{"formula": "monoclinic Pd3AgNa4O8", "sg": "C2/m, No. 12", "xc": "r2SCAN shifted to the HSE06 gap", "calculated onset above band gap [eV]": 0.02, "onset of direct absorption at 10 per μm [eV]": 2.04, "efficiency of an ideal solar cell 0.5 μm thick by direct absorption [%]": 20.4}
{"formula": "tetragonal In2CaSb", "sg": "I-4m2, No. 119", "xc": "r2SCAN+rVV10", "quadrupole coupling size (Sb) [MHz]": 48.1, "highest NQR line (Sb) [MHz]": 14.4}
{"formula": "trigonal Ca2BaSe3 (10-10)", "sg": "P-3m1, No. 164", "case": "top layer Se (out of CaSe), then Ca (out of CaSe) and BaSe", "xc": "r2SCAN+rVV10", "filled surface states above valence top [eV]": 0.89, "tensile surface stress averaged over directions [N/m]": 0.2}
{"formula": "brucite magnesium dihydroxide", "sg": "P-3m1, No. 164", "xc": "PBE+D3", "remark": "of the electrons alone, at long wavelengths", "refractive index": 1.63, "birefringence": 0.0100, "experiment": "refractive index 1.562 (293 K), size of the birefringence 0.021 (brucite, optically positive)"}
{"formula": "trigonal Zn2GeF6", "sg": "P-31m, No. 162", "case": "CB electrons", "xc": "r2SCAN + spin-orbit coupling", "highest power factor over relaxation time (with a coefficient of at least 100 microvolt per K, 900 K) [×10¹⁰ W/(m K² s)]": 17}
{"formula": "hexagonal TcMg3H7", "sg": "P63/mmc, No. 194", "xc": "DFT-r2SCAN", "bulk over shear modulus": 1.36, "longitudinal sound speed [km/s]": 6.83, "transverse sound speed [km/s]": 4.16, "mean sound speed [km/s]": 4.59, "Debye temperature [K]": 645, "minimum lattice thermal conductivity [W/(m K)]": 1.9}
{"formula": "hexagonal SnCrO2", "sg": "P63/mmc, No. 194", "xc": "DFT (LDA)", "magnetic moment [μB per atom]": 0.73}
{"formula": "cubic CoRuZrSc", "sg": "F-43m, No. 216", "xc": "DFT-r2SCAN", "remark": "doubtful: a missing or small moment may come from starting with too little spin, or none", "volume [Å³ per atom]": 16.2}
{"formula": "tetragonal Pt5PdCo2", "sg": "I4/mmm, No. 139", "case": "+2.4% uniaxial deformation along [001]", "xc": "MACE-MPA-0 (machine-learned potential)", "remark": "without LO-TO splitting", "highest zone-center phonon [cm⁻¹]": 219}
{"formula": "trigonal IrZr3Hf3Sb2", "sg": "P31m, No. 157", "case": "neutral Zr_{Hf} defect, 27-atom simulation cell", "xc": "DFT-HSE06", "density of states within about 0.4 eV of the Fermi level [states/eV per atom]": 0.515}
{"formula": "cubic FeFr3F6 (110)", "sg": "Fm-3m, No. 225", "case": "10.1 Å thin film", "xc": "DFT-HSE06", "largest spin moment on one atom [μB]": 4.270}
{"formula": "monoclinic Ga2Ag2TeS3", "sg": "C2, No. 5", "xc": "r2SCANh", "calculated least direct gap [eV]": 1.97, "calculated band gap with spin-orbit coupling [eV]": 1.94, "density [g/cm³]": 5.11, "energy above competing phases [meV/atom]": 26}
{"formula": "orthorhombic TiLuF6", "sg": "Immm, No. 71", "xc": "DFT-HSE06", "calculated band gap [eV]": 3.12}
{"formula": "tetragonal Al2Cu2PdFeHf2", "sg": "P-4m2, No. 115", "xc": "DFT-r2SCAN", "electrons per atom (filled shells, Hf 5d)": 3.2, "band centre from the Fermi level (filled shells, Hf 5d) [eV]": -2.64, "electrons per atom (filled shells, Fe 3d)": 6.9, "band centre from the Fermi level (filled shells, Fe 3d) [eV]": -1.74, "electrons per atom (filled shells, Pd 4d)": 9.2, "band centre from the Fermi level (filled shells, Pd 4d) [eV]": -4.00}
{"formula": "triclinic IrAs3O9", "sg": "P-1, No. 2", "xc": "DFT-r2SCAN", "mean Bader charge (Ir) [e]": 1.61, "mean Bader charge (As) [e]": 2.80, "mean Bader charge (O) [e]": -1.11}
{"formula": "taaffeite (Al8BeMg3O16)", "case": "at T = 600 K", "xc": "DFT-r2SCAN", "frequency below which heat is carried (50%) [cm-1]": 131, "frequency below which heat is carried (90%) [cm-1]": 223}
{"formula": "Cd4ZnO5", "sg": "I4/m", "xc": "DFT-HSE06", "magnetic moment [μB per atom]": 0.00}
{"formula": "tetragonal Ir12Ru3Cr", "sg": "P4/mmm, No. 123", "xc": "DFT-r2SCAN", "cohesive energy with spin-orbit coupling [eV/atom]": 6.24}
{"formula": "rhombohedral TaLiTeO6", "sg": "R3, No. 146", "xc": "DFT-r2SCAN", "volume [Å³ per atom]": 11.3}
{"formula": "tetragonal ordered PdIn0.5Al0.5", "sg": "P4/mmm, No. 123", "case": "temperature: 1200", "xc": "PET-MAD, by classical dynamics at 300 K", "linear thermal expansion at 300 K in dynamics under a universal potential [10⁻⁶/K]": 17.2}
{"formula": "monoclinic OsPr2NaO6", "sg": "P21/c, No. 14", "case": "recoil-free γ-ray resonance absorption by osmium-189", "xc": "DFT-r2SCAN", "isomer shift against a source of ¹⁸⁹Ir (Os) [mm/s]": -0.18}
{"formula": "Ca2ScNbO6", "sg": "Fm-3m", "xc": "DFT-r2SCAN", "formation energy [eV per atom]": -3.33}
{"formula": "monoclinic LaBN2", "sg": "P21, No. 4", "xc": "DFT-r2SCAN", "magnetic moment [μB per atom]": 0.00}
{"formula": "HgCdTe2", "sg": "P-4m2", "case": "interstitial Zn", "xc": "the study of a defect (r2SCAN+rVV10, against HSE06's band edges)", "defect's formation energy in mid-gap, under the growth that favours it [eV]": 1.00, "interstitial's formation energy in mid-gap, from its element [eV]": 0.25}